DFT results

Compound & Space group & Functional & Remark & Pugh's ratio B/G & v$_l$ [km/s] & Transverse elastic wave velocity v$_t$ [km/s] & Mean sound velocity v$_m$ [km/s] & T$_D$ [K] & Minimum lattice thermal conductivity κ$_{min}$ [W m-1 K-1] \\
\hline
Fe2PdPt3 & Fddd & r2SCAN & metallic, and in good metals electrons carry most of the heat & 2.88 & 4.55 & 2.22 & 2.49 & 305 & 0.84 \\
BaRuIrB2 & I-4m2 & r2SCAN & metallic, and in good metals electrons carry most of the heat & 2.08 & 4.36 & 2.36 & 2.63 & 299 & 0.74 \\
CuAlTiS$_4$ & Imma, #74 & r2SCAN & - & 2.22 & 6.59 & 3.50 & 3.91 & 447 & 1.1 \\
Au$_2$In$_3$Al & P-4m2, #115 & r2SCAN & metallic, and in good metals electrons carry most of the heat & 2.99 & 3.49 & 1.68 & 1.89 & 200 & 0.48 \\